DFT results

1. Y6IrI10 (space group P-1), (001) surface, ending in I over I and I: r²SCAN+rVV10 surface energy 0.2 J/m2
2. Pd2Sb4Sr3(100) slab (space group C2/m), top layer a half-occupied layer of Sr, then Sb: r²SCAN+rVV10 surface energy 0.9 J/m2
3. AsCsSe4Sr(100) slab (space group P2_1): r²SCAN+rVV10 surface energy 0.3 J/m2
4. LaSb2Se6Y(011) slab (space group P2_1/c): r2SCAN surface energy 0.3 J/m2
5. Ca2Pd3Zn(11-23) slab (space group R-3m): r2SCAN surface energy 1.1 J/m2
6. BaO6PbTi2(001) slab (space group I4mm): r2SCAN (remark: may be polar) surface energy 0.9 J/m2
7. Ba3N8O6P6(10-10) slab (space group P-3), top layer P, then O: r2SCAN surface energy 0.8 J/m2
8. CaY2S4 (space group Pnma), (001) surface, ending in S over Y: r2SCAN surface energy 0.5 J/m2
9. Ag3Au4In2(001) slab (space group C2/m), 8.4 Å slab: HSE06 (remark: doubtful: it includes the strain energy of another functional's geometry) surface energy 0.9 J/m2
10. CdSn4Te5 (space group P3m1), (01-13) surface: r²SCAN+rVV10 surface energy 0.4 J/m2
11. IrRu3(10-10) slab (space group P6_3/mmc), 9.3 Å slab: r2SCAN surface energy 3.2 J/m2
12. Sr2HfSnO6 (space group I4/m), (100) surface, 8.5 Å film: SevenNet-0 (machine-learned potential) surface energy 1.1 J/m2